Calculated properties

[r²SCAN] Ba2HfRuO6 in Fm-3m, cubic: ΔE_hull = 10 meV per atom, cohesive energy (E_coh) = 6.22 eV atom⁻¹, density of states at the Fermi energy = 0.27 per eV per atom, unrenormalized Sommerfeld coefficient γ0 = 6.3 mJ/(mol K²), mass density = 7.92 g/cm^3, formation enthalpy with spin-orbit coupling = -2.845 eV atom⁻¹
[r²SCAN] PtAg2Au in R-3m, rhombohedral: ΔE_hull = 14 meV per atom, cohesive energy (E_coh) = 3.78 eV atom⁻¹, density of states at the Fermi energy = 0.33 per eV per atom, unrenormalized Sommerfeld coefficient γ0 = 3.12 mJ/(mol K²), mass density = 15.17 g/cm^3, formation enthalpy with spin-orbit coupling = -0.059 eV atom⁻¹